Computed values

r2SCAN gives YAgGa [P-6m2] an intensity reflection coefficient at 450 nm of 38 %, an intensity reflection coefficient at 550 nm of 55 %, an intensity reflection coefficient at 633 nm of 58 % and an intensity reflection coefficient at 650 nm of 58 %.
r2SCAN predicts that Sn<sub>2</sub>AsP [Amm2] has an intensity reflection coefficient at 450 nm of 65 %, an intensity reflection coefficient at 550 nm of 57 %, an intensity reflection coefficient at 633 nm of 53 % and an intensity reflection coefficient at 650 nm of 52 %.
r2SCAN gives LaMg3Pt [P21/m] an intensity reflection coefficient at 450 nm of 60 %, an intensity reflection coefficient at 550 nm of 63 %, an intensity reflection coefficient at 633 nm of 66 % and an intensity reflection coefficient at 650 nm of 67 %.
r2SCAN predicts that Al<sub>4</sub>PtMg [Cmcm] has an intensity reflection coefficient at 450 nm of 68 %, an intensity reflection coefficient at 550 nm of 70 %, an intensity reflection coefficient at 633 nm of 67 % and an intensity reflection coefficient at 650 nm of 67 %.